DFT results

HfNiGe (F-43m), at 600 K / DFT-r2SCAN / lattice thermal conductivity: 9.4 W/(m K) / isotopically pure lattice thermal conductivity: 9.7 W/(m K) / lattice thermal conductivity in 100 nm grains: 5.4 W/(m K) / lattice thermal diffusivity: 3.8 mm²/s / isochoric heat capacity: 2.48 MJ/(m³ K) / heat capacity weighted anharmonic linewidth percent of frequency: 1.3
orthorhombic La3Pd4Zn4 intermetallic (Immm) / isotropic Eliashberg theory in r2SCAN / superconducting temperature by isotropic Eliashberg theory in r2SCAN, with any correction for spin-orbit coupling: 0.7 K
monoclinic Ba1 O8 P2 Pt1 (C2/m), at 300 K / DFT-r2SCAN / isochoric heat capacity: 2.03 MJ/(m³ K)
indium arsenide (100) covered by copper aluminum ditelluride (001), lattice match 2 / r2SCAN+rVV10 / shortest distance across: 2.36 Å
monoclinic yttrium neptunium bromide (YNpBr6) (C2) / r2SCAN+rVV10 / energy above hull: 47 meV/atom / cohesive energy: 4.26 eV/atom / density: 4.66 g/cm³ / formation energy with spin-orbit coupling: -1.962 eV/atom
Cs3Mo2I9 (P63/mmc) / r2SCAN+U+rVV10 and HSE06 / static permittivity: 6.6
K2Zn(NH2)4 (P-1) / DFT-r2SCAN / hole mass (at 11° from the normal to the ac plane): 0.81 m_e / hole mass (at 17° from [10−1]): 4.9 m_e / hole mass (at 13° from [101]): 15 m_e
rhombohedral Br6 Ca1 Ge1 Tl2 (R3) / DFT-HSE06 / calculated band gap: 3.93 eV
Mo4AlGeC2 (P-6m2) / DFT-r2SCAN / colour CIELAB (L*): 78 / colour CIELAB (a*): 6 / colour CIELAB (b*): 8 / colour CIELAB (C*): 10
Ge1 Si5 W3, (110)-oriented film, about 9 Å thick / BEEF-vdW / density of states within about 0.2 eV of the Fermi level: 0.492 states/eV per atom
tetragonal ScMgSn4 intermetallic (I4/mcm), recoil-free γ-ray resonance absorption by tin-119 / DFT-r2SCAN / isomer shift against CaSnO3 or SnO2 (Sn): 2.34 mm/s / quadrupole splitting (Sn): -0.96 mm/s / field gradient Vzz (Sn): 11.6 ×10²¹ V/m² / field gradient's asymmetry (Sn): 0.12
monoclinic Ba2 Ge1 P2 (P21/c), interstitial H atom / r2SCAN+rVV10 with HSE06 band edges (remark: further charges may be stable) / zero phonon line (hole capture at charge -1): 0.63 eV / relaxation energy (hole capture at charge -1): 0.27 eV / mean phonon energy (hole capture at charge -1): 50 meV / classical barrier to nonradiative capture (hole capture at charge -1): 0.12 eV / emission peak if radiative (hole capture at charge -1): 0.36 eV / emission width at 300 K (hole capture at charge -1): 0.32 eV
V3B4(001)/Ba3As2O8(0001), lattice match 2 / r2SCAN+rVV10 with HSE06 band edges (remark: this method failed a lab check: a barrier's change between two metals on one substrate) / electron barrier: 0.325 eV / hole barrier: 5.94 eV
HgZn4SSe4 (R3m), -0.5% biaxial strain in the (10-10) plane / DFT-PBEsol (remark: without LO-TO splitting) / top optical phonon: 316 cm⁻¹
tetragonal CuAg4In intermetallic (P4/mmm) / DFT-r2SCAN / interband ε2 (3 eV): 5.1 / interband ε2 (5 eV): 3.8
D022 NbNi3(101) slab, top layer Ni, then Ni and Nb and, on the other side, top layer Ni, then Nb / DFT-r2SCAN / mean surface energy: 2.97 J/m² / mean tensile surface stress averaged over directions: 2.2 N/m
distorted infinite-layer CaFeO2 / r2SCAN+U shifted to the HSE06 gap / refractive index at 589 nm (across c): 2.13 / refractive index at 589 nm (along c): 2.26
monoclinic yttrium americium sulfide (Y3AmS6) (P21/m) / DFT-HSE06 / calculated least direct gap: 1.23 eV
tetragonal lithium gold indium selenide (LiAuIn2Se4) (I-42m) / r2SCAN+rVV10 / electron density of states mass: 0.12 m_e / effective density of conduction states at 300 K: 1e+18 per cm³ / distance to the next conduction band: 1.97 eV / hole mass: 0.76 m_e / hole density of states mass: 2.0 m_e / effective density of valence states at 300 K: 7.3e+19 per cm³
orthorhombic N1 Si1 Zr3 (Cmcm) / DFT-r2SCAN / plasma frequency: 3.24 eV / rms Fermi velocity: 3.95 ×10⁵ m/s / resistivity times mean free path: 19.7 ×10⁻¹⁶ Ω m² / lowest plasma frequency: 2.18 eV / highest plasma frequency: 4.37 eV / resistivity times mean free path along best axis: 11.5 ×10⁻¹⁶ Ω m²
monoclinic tin niobium chloride (SnNbCl6) (C2/m) / r2SCAN+rVV10 / sizes of spin moments (with spin-orbit coupling, Nb): 0.64 μB / net spin moment (with spin-orbit coupling): 1.00 μB per formula unit
tetragonal MgNiIn4 intermetallic (I4/mcm) / DFT-r2SCAN / nearest neighbours (Mg–Ni): 2.76 Å / nearest neighbours (Ni–In): 2.82 Å
trigonal Pt3 Se4 Te2 (P3m1), +1.6% uniaxial strain along [11-20] / rVV10 / lowest optical phonon at the zone centre (negative if imaginary): 28.66 cm⁻¹
monoclinic bismuth magnesium oxide (Bi2MgO4) (C2/m), Li replacing Mg / r2SCAN with HSE06 band edges / transition level above valence band (0/-1): 0.59 eV / transition level below conduction band (0/-1): 2.64 eV